Calculations on ScCoRuIn in F-43m with r²SCAN+SOC yield an orbital moments (spins along [1 −1 1], Co) of 0.058 μB, an orbital moments (spins along [110], Co) of 0.057 μB and an orbital moments (spins along [110], Ru) of 0.002 μB. Calculations on TcAgH2F8 in P-1, no. 2 with r²SCAN+rVV10 yield a mean spins with what they induce (Tc) of 2 μB. Calculations on CaSrCs2Br6 in Fm-3m, no. 225 with r²SCAN+rVV10 yield a highest NQR line (Br) of 20.4 MHz. Calculations on CdCaO2 in Fd-3m, no. 227 (temperature: 600, bands: hse06, doping: 21) with Boltzmann transport at a constant relaxation time (r²SCAN's bands fitted to HSE06's, with spin-orbit coupling) yield a peak power factor with electrons at 600 K for 10 fs of 6.3 μW/(cm K²), a peak power factor with electrons at 600 K for 10 fs along the best axis of 6.3 μW/(cm K²), a ratio of the best axis's peak power factor with electrons at 600 K to the worst axis's at that doping of 1.0, a Seebeck coefficient with 10²¹ holes per cm³ at 600 K from the bands alone of 224 μV/K, a conductivity mass with 10²¹ holes per cm³ at 600 K of 1.51 mₑ and a complexity factor with 10²¹ holes per cm³ at 600 K of 7.7. Calculations on Ti18Mn3BaO38 in P-1, no. 2 with r²SCAN+U yield a computed band gap of 0.5 eV. Calculations on the point defect F_i in BaAlF5 (barium pentafluoroaluminate) in P21/c, no. 14 (defect formation energy minimized over growth conditions) with r²SCAN with HSE06 band edges yield a formation energy with Fermi level in mid gap of -0.14 eV. With r2SCAN, we obtain for Zn2CuPt3 in P4/mmm, no. 123 a mean Bader basin volume (Pt) of 17.8 Å³, a mean Bader basin volume (Cu) of 10.2 Å³ and a mean Bader basin volume (Zn) of 10.0 Å³. Calculations on Al2Ga4Zn5 in C2/m, no. 12 with r2SCAN (remark: metallic, and in good metals electrons carry most of the heat) yield a bulk over shear modulus of 2.92, a longitudinal sound speed of 4.19 km/s, a transverse sound speed of 2.03 km/s, a mean sound speed of 2.28 km/s, a Debye temperature of 267 K and a minimum lattice thermal conductivity of 0.71 W/(m K). With HSE06, we obtain for ZrPdSr2O6 in P21/c, no. 14 a computed least direct gap of 2.97 eV and a computed band gap with spin-orbit coupling of 2.93 eV. With HSE06+BSE, we obtain for C4H10 in P21/c, no. 14 ((001) plane strained biaxially by -2.4%) a binding energy of the lowest direct exciton of 1.861 eV, an energy of the lowest bright exciton of 7.293 eV and a refractive index at 589 nm with excitons of 1.652. With r2SCAN, we obtain for AlCaAs in Cmcm, no. 63 a states at the Fermi level per eV per atom of its element (Ca 3d) of 0.041, a states at the Fermi level per eV per atom of its element (Al 3p) of 0.059, a states at the Fermi level per eV per atom of its element (As 4s) of 0.004 and a states at the Fermi level per eV per atom of its element (As 4p) of 0.020. Calculations on β-lead(II) oxide in Pbcm, no. 57 with r²SCAN+rVV10 yield a powder d of 0.00 pm/V and a largest d with pump and harmonic polarised alike of 0.00 pm/V. Calculations on D023 TiAl3 in I4/mmm with r2SCAN yield an absorption of a small sphere in water (400 to 700 nm) of 12 μm²/μm³ and an absorption of a small sphere in water (700 to 1350 nm) of 3.7 μm²/μm³. With r2SCAN, we obtain for α-GaO(OH) in Pnma a quadrupole coupling size (H) of 0.194 MHz and a highest NQR line (H) of 0.146 MHz. Calculations on ordered Cd0.2Zn0.8O in I4/mmm, no. 139 with r²SCAN+D3(BJ) (remark: doubtful: it includes the strain energy of another functional's geometry) yield a formation energy of -1.4 eV per atom. With r2SCAN, we obtain for PbCo2Lu2 in Cmmm, no. 65 a states at the Fermi level of 0.26 per eV per atom.